DFT results

r2SCAN+rVV10 gives Rb4OI2 in #139 a cell volume of 544.2 Å³, a number of atoms in the cell of 14 and a volume per atom of 38.87 Å³.
PET-MAD-S 1.6 (machine-learned potential) gives θ-TaN in P-6m2 a cell volume (Z = 1) of 21.47 Å³.
PET-OMAD-S (machine-learned potential) predicts that Ga3PAs2 in #44 has a cell volume of 261.4 Å³ and a number of formula units Z of 2.
LDA predicts that SnGe8Pb3 in #25 has a cell volume of 316.6 Å³, a number of formula units Z of 1 and a volume per atom of 26.38 Å³.
vdW-DF-cx gives ZrSnO3 in R-3 a cell volume (hexagonal axes, Z = 6) of 516.0 Å³.
rVV10 predicts that HfZr4Se10 in #164 has a cell volume of 389.7 Å³, a number of formula units Z of 1 and a volume per atom of 25.98 Å³.
SevenNet-l3i5 (machine-learned potential) gives NaCoNi2O6 in C2/m a cell volume (20 atoms) of 232.9 Å³.
r²SCAN gives In2AlF9 in #150 a cell volume of 184.4 Å³, a number of formula units Z of 1 and a volume per atom of 15.37 Å³.